We ran Boltzmann equation in the hybrid HSE06 on lanthanum oxytelluride (space group P-3m1, #164) and found that its fractional contribution of the wave-like channel to κ_ph at T = 300 K (BTE, HSE06 force constants) is 2.00 %, its max-to-min anisotropy ratio of the phonon thermal conductivity at 300 K from HSE06 BTE calculations is 1.19, its min. principal κ_L (300 K, BTE, HSE06) is 7.12 W/m-K, its average phonon linewidth-to-frequency ratio at 300 K from the Boltzmann transport equation with HSE06 is 2.30 % and its average lattice thermal conductivity at 300 K (HSE06) is 7.6 W/m-K.